Q: What does PET-MAD-S 1.6 (machine-learned potential) give for Ga6PNAs3Sb (Cm)?
A: The unit cell volume is 504.6 Å³ and the number of formula units Z is 2.

Q: What does GGA-PBEsol give for Th2Sn3Bi3 (R-3m)?
A: The volume of the conventional unit cell (hexagonal axes) is 661.2 Å³ and the number of atoms in the cell is 24.

Q: What does r²SCAN give for LiSc6RhBr12 (R-3)?
A: The conventional cell volume (hexagonal axes, 60 atoms) is 1622 Å³.

Q: What does HSE06 give for wurtzite SiGe (P63mc)?
A: The unit cell volume is 85.47 Å³, the number of formula units Z is 2 and the volume per atom is 21.37 Å³.

Task: estimate the HSE06 result for AgCd2GaTe4 (I-42m).
Answer: cell volume 529.6 Å³ and number of atoms in the cell 16

Q: What does r²SCAN give for bromellite (BeO)?
A: The unit cell volume (Z = 2) is 27.44 Å³.

Task: estimate the SevenNet-l3i5 (machine-learned potential) result for BaLaTi2S5 (P4/mmm).
Answer: cell volume 204.3 Å³, number of atoms in the cell 9 and volume per atom 22.70 Å³

Q: What does AM05 give for CdO (F-43m)?
A: The unit cell volume (8 atoms) is 129.1 Å³.

Task: estimate the GGA-PBEsol result for Si (Ia-3).
Answer: volume of the unit cell 287.7 Å³ and number of atoms in the cell 16

Task: estimate the r²SCAN result for Co3Ge (Fm-3m).
Answer: volume of the unit cell (16 atoms) 180.6 Å³

Q: What does r2SCAN+SOC give for TaZrV2N4 (Pmm2)?
A: The unit-cell volume is 80.97 Å³, the number of formula units Z is 1 and the volume per atom is 10.12 Å³.

Task: estimate the HSE06 result for FrCsPb2F6 (Fm-3m).
Answer: unit cell volume (Z = 4) 928.2 Å³

Q: What does r2SCAN+rVV10 give for Sc2TiCo5B2 (P4/mbm)?
A: The conventional cell volume (Z = 2) is 226.2 Å³.

Q: What does LDA give for Nb2O5 (Pmmn)?
A: The unit cell volume is 190.0 Å³ and the number of atoms in the cell is 14.

Task: estimate the GGA-PBEsol result for HfZrIr4Ga2 (Cmmm).
Answer: cell volume V 247.4 Å³ and number of atoms in the cell 16

Q: What does HSE06 give for AgAlGeSe4 (I-4)?
A: The volume of the conventional unit cell is 358.9 Å³ and the number of atoms in the cell is 14.